r2SCAN with HSE06 band edges gives Sc3Ir on amorphous HfO2 (remark: a learned potential made the glass; doubtful) a hole injection barrier of 4.49 eV.
r2SCAN with HSE06 band edges predicts that a-HfO2 covered by crystalline ZrAlN2, interfacial oxygen 7 nm⁻² (remark: a learned potential made the glass; doubtful) has a hole injection barrier of 2.317 eV.
r2SCAN with HSE06 band edges predicts that a-HfSiO4 covered by crystalline W3TiN4, interfacial oxygen 7 nm⁻² (remark: a learned potential made the glass; doubtful) has a hole injection barrier of 3.001 eV.
r2SCAN with HSE06 band edges gives a-HfO2 covered by largely disordered Mg3V, interfacial oxygen 2 nm⁻² (remark: a learned potential made the glass; doubtful) a hole injection barrier of 4.564 eV.
r2SCAN with HSE06 band edges gives a-HfO2 covered by MoW (remark: a learned potential made the glass; doubtful) a hole injection barrier of 3.975 eV.
r2SCAN with HSE06 band edges predicts that a-HfSiO4 covered by V (remark: a learned potential made the glass; doubtful) has a hole injection barrier of 4.618 eV.
r2SCAN with hybrid band edges gives the a-Ga0.8Sr0.2O1.4–GaN interface (remark: a learned potential made the glass) a valence band discontinuity (barrier for holes) of 1.276 eV.
r2SCAN with dielectric-dependent hybrid r2SCAN band edges gives the epitaxial SrZrxTi1−xO3 (x = 0.75)–Ge(001) interface, with 0 added O atoms (remark: this method failed its lab check) a valence band discontinuity (barrier for holes) of 3.46 eV and an E_c(SrZr0.75Ti0.25O3) − E_v(Ge) of 1.66 eV.
r2SCAN with HSE06 band edges gives a-Al2O3 covered by crystalline AlHf (remark: a learned potential made the glass; doubtful) a hole injection barrier of 4.858 eV.
r2SCAN+rVV10 with HSE06 band edges predicts that the Au(100)/1L BiOI junction (remark: this method failed a lab check: a barrier's change between two contacts, against spectra) has a hole injection barrier of 2.35 eV.
r2SCAN with HSE06 band edges predicts that a-ZrO2 covered by largely disordered AgRe, interfacial oxygen 7 nm⁻² (remark: a learned potential made the glass; doubtful) has a hole injection barrier of 2.651 eV.
r2SCAN with HSE06 band edges gives a-Al2O3 covered by W (remark: a learned potential made the glass; doubtful) a hole injection barrier of 4.34 eV.
r2SCAN with HSE06 band edges gives a-Al2O3 covered by largely disordered BaTi, interfacial oxygen 7 nm⁻² (remark: a learned potential made the glass; doubtful) a hole injection barrier of 5.09 eV.
r2SCAN with HSE06 band edges gives a-Al2O3 covered by crystalline NbTiC2, interfacial oxygen 4.5 nm⁻² (remark: a learned potential made the glass; doubtful) a hole injection barrier of 4.407 eV.
r2SCAN with HSE06 band edges predicts that a-Al2O3 covered by Ta3Tl (remark: a learned potential made the glass; doubtful) has a hole injection barrier of 4.39 eV.
r2SCAN with HSE06 band edges predicts that a-ZrO2 covered by OsSb (remark: a learned potential made the glass; doubtful) has a hole injection barrier of 3.15 eV.
r2SCAN with HSE06 band edges gives a-Al2O3 covered by crystalline W, interfacial oxygen 4.5 nm⁻² (remark: a learned potential made the glass; doubtful) a hole injection barrier of 3.75 eV.
r2SCAN with HSE06 band edges predicts that a-SiO2 covered by V3Zr (remark: a learned potential made the glass; doubtful) has a hole injection barrier of 5.493 eV.
r2SCAN with HSE06 band edges gives a-HfO2 covered by crystalline Zr3Hf, interfacial oxygen 4.5 nm⁻² (remark: a learned potential made the glass; doubtful) a hole injection barrier of 4.386 eV.
r2SCAN with HSE06 band edges predicts that a-HfO2 covered by crystalline Ta3HfC4, interfacial oxygen 7 nm⁻² (remark: a learned potential made the glass; doubtful) has a hole injection barrier of 3.964 eV.
r2SCAN with HSE06 band edges gives crystalline Hf on amorphous ZrO2 with 7 O/nm² between them (remark: a learned potential made the glass; doubtful) a hole injection barrier of 4.399 eV.
r2SCAN with HSE06 band edges predicts that a-HfSiO4 covered by Re3Nb (remark: a learned potential made the glass; doubtful) has a hole injection barrier of 4.796 eV.
r2SCAN with hybrid band edges gives the a-Al0.7Si0.3O0.37N0.86–GaN interface (remark: a learned potential made the glass) a valence band discontinuity (barrier for holes) of 0.039 eV.
r2SCAN with HSE06 band edges gives a-Al2O3 covered by crystalline NbTa, interfacial oxygen 2 nm⁻² (remark: a learned potential made the glass; doubtful) a hole injection barrier of 4.382 eV.
r2SCAN with HSE06 band edges gives crystalline PdRu on amorphous HfO2 with 2 O/nm² between them (remark: a learned potential made the glass; doubtful) a hole injection barrier of 2.745 eV.
r2SCAN with HSE06 band edges gives a-Al2O3 covered by PtRu (remark: a learned potential made the glass; doubtful) a hole injection barrier of 3.473 eV.
r2SCAN with HSE06 band edges predicts that a-ZrO2 covered by W (remark: a learned potential made the glass; doubtful) has a hole injection barrier of 3.86 eV.
r2SCAN with HSE06 band edges predicts that a-Al2O3 covered by crystalline Pt3Mg (remark: a learned potential made the glass; doubtful) has a hole injection barrier of 3.237 eV.
r2SCAN with hybrid band edges predicts that the a-Al0.5Si0.5O0.39N0.91–GaN interface (remark: a learned potential made the glass) has a valence band discontinuity (barrier for holes) of -0.49 eV.
r2SCAN with dielectric-dependent hybrid r2SCAN band edges predicts that the a-SiO2–GaN(000-1) interface (remark: a learned potential made the glass; this method missed its lab check) has a valence band discontinuity (barrier for holes) of 3.40 eV and an E_c(SiO2) − E_v(GaN) of 6.26 eV. As measured, the interface of GaN with SiO2 has a valence band offset of 2.4 eV (GaN's edge is the higher, ALD film, XPS).
r2SCAN+rVV10 with HSE06 band edges predicts that a cubic NiAl(111) contact to eulytite-type Bi4Ge3O12(110) (remark: this method failed a lab check: a barrier's change between two metals on one substrate) has a hole injection barrier of 3.10 eV.
r2SCAN with HSE06 band edges predicts that crystalline W3Ta on amorphous Al2O3 with 4.5 O/nm² between them (remark: a learned potential made the glass; doubtful) has a hole injection barrier of 3.707 eV.